Simulation summary

Formula, Symmetry, Theory, Result
Cu2SnTeS2, Cmc21, "the study of doping limits (r2SCAN, against HSE06's band edges)", VBM-referenced Fermi energy at the hole-doping limit -0.66 eV
Cu2MgZrO4, Pbcm, "the study of doping limits (r2SCAN, against HSE06's band edges)", VBM-referenced Fermi energy at the hole-doping limit 0.01 eV; n-type doping limit below the CBM 2.20 eV
Mg2SnGeN4, Pc, "the study of doping limits (r2SCAN+rVV10, against HSE06's band edges)", VBM-referenced Fermi energy at the hole-doping limit 1.20 eV; n-type doping limit below the CBM 0.18 eV